First-principles data

[HSE06+D3] rhombohedral Al4 C1 Cl6 O1 [R3m, No. 160], 0.5 GPa: dilatation ΔV/V = -4.619 %
[r2SCAN] trigonal Ni2 Pd7 Sb1 Sn2 [P-3m1, No. 164], 8 GPa: dilatation ΔV/V = -4.180 %
[r2SCAN] Tl-2212 (Ba2CaCu2Tl2O8), 12 GPa: dilatation ΔV/V = -9.453 %